Simulation summary

| crystal | symmetry | system | experiment | theory | remark | result |
|---|---|---|---|---|---|---|
| full-Heusler Co$_2$FeAl | - | Sb at the Fe position, on 1 of 8 sublattice sites | - | DFT-r2SCAN | - | net spin magnetization integrated over the cell 37.03 Bohr magnetons; maximum atom-resolved spin moment 2.990 Bohr magnetons |
| HfS$_2$ monolayer in contact with NbC(100) | - | - | - | r²SCAN+rVV10 | - | W$_{ad}$ (unrelaxed) 0.935 J/m²; interfacial spacing 2.77 Å; contact work function 3.71 eV; vacuum level shift on adding the 2D layer 1.32 eV |
| AcCl$_3$ | P6$_3$/m | missing Cl atom | - | DD-RSH-CAM | - | ε(+/0) − E$_v$ 5.92 eV; E$_c$ − ε(+/0) 2.03 eV; ε(0/−) − E$_v$ 6.83 eV; E$_c$ − ε(0/−) 1.12 eV |
| Co3RhSi8 | Pm-3m | - | - | DFT-r2SCAN | - | E$_f$ -0.4 eV per atom |
| SrPtZn$_2$Ge | Imm2 | - | - | DFT-r2SCAN | - | L* (CIELAB colour) 77; a* 4; b* coordinate in CIELAB colour space 4; chroma in the CIE L*a*b* colour space 6 |
| RhAu$_3$Sb$_2$ | R$\bar{3}$m | - | - | r²SCAN+rVV10 | - | mean atomic volume 20 Å³ per atom |
| B$_{0.969}$Mo$_{0.031}$P | F$\bar{4}$3m | disordered solid solution | - | DFT-r2SCAN | - | mean atomic volume 12 Å³ per atom |
| Mg$_5$Pd$_2$In$_5$ | C2/m | - | - | DFT-r2SCAN | - | average net Bader charge per Mg atom 1.47 e; average net Bader charge per Pd atom -1.83 e; average net Bader charge per In atom -0.74 e |
| La$_8$As$_3$SeS$_4$ | R$\bar{3}$m | - | - | r²SCAN+rVV10 | - | free-carrier plasma frequency 3.71 eV; √⟨v_F²⟩ 5.87 ×10⁵ m/s; electrical resistivity times electron MFP 22.1 ×10⁻¹⁶ Ω m²; minimum unscreened plasma frequency 3.61 eV; plasma frequency along the direction where it is highest 3.91 eV; ρλ along the most favorable axis 20.3 ×10⁻¹⁶ Ω m² |
| SrBi$_2$S$_4$ | R$\bar{3}$m | with the lattice vectors of CaBi$_2$S$_4$ | - | r²SCAN+D3(BJ) | - | modulus of rigidity (Hill average) 28.30 GPa; E$_{VRH}$ 72.11 GPa; second-order elastic constant C$_{11}$ 107.5 GPa; second-order elastic constant C$_{12}$ 35.06 GPa; second-order elastic constant C$_{13}$ 35.20 GPa |
| ZrTaGa$_4$Al$_6$ | I$\bar{4}$2m | - | - | DFT-PBEsol | - | E$_f$ -0.2 eV per atom |
| CrRhF$_6$ | P$\bar{3}$1c | - | - | MACE-MPA-0 (machine-learned potential) | - | modulus of rigidity (Hill average) 42.85 GPa; E$_{VRH}$ 102.9 GPa; second-order elastic constant C$_{11}$ 98.90 GPa; second-order elastic constant C$_{12}$ 27.98 GPa; second-order elastic constant C$_{13}$ 38.89 GPa; second-order elastic constant C$_{33}$ 109.0 GPa |
| WPt$_2$Ni$_2$ | C2/m | - | - | MACE-MPA-0 (machine-learned potential) | - | modulus of rigidity (Hill average) 98.77 GPa; E$_{VRH}$ 263.9 GPa; Hill-averaged Poisson ratio 0.336; isotropic aggregate V$_P$ 4.899 km/s; transverse elastic wave velocity in the polycrystal 2.436 km/s; Debye temperature derived from elastic moduli 339.3 K |
| As$_2$Se$_3$ | R$\bar{3}$m | - | As2Se3 (amorphous): bulk modulus = 14.37 GPa (298 K, adiabatic) | r²SCAN+rVV10 | - | theoretical change in the smallest direct energy gap per unit volumetric strain 4.67 eV; bulk modulus (K) 34.4 GPa |
| Ba$_2$HfO$_4$ | I4/mmm | Cl at the O position, Wyckoff site 4e at 0, 0, 0.16, growth conditions giving the lowest defect formation energy | - | r²SCAN with HSE06 band edges | further charges may be stable | formation energy (charge +1, Fermi level at VBM) -2.24 eV; formation energy (charge 0, Fermi level at VBM) 2.61 eV |
| Li$_2$PbPuBr$_8$ | P$\bar{1}$ | - | - | r²SCAN+rVV10 | - | effective hole mass along a direction tilted 5° from the c axis 0.96 m_0; hole effective mass along a direction 10° from [1$\bar{1}$0] 2.8 m_0; hole effective mass along a direction 12° from [110] 6.0 m_0 |